Calculated properties

Ge1 Rh2 V1 (Fm3̄m) / DFT-r2SCAN / heat of formation -0.44 eV per atom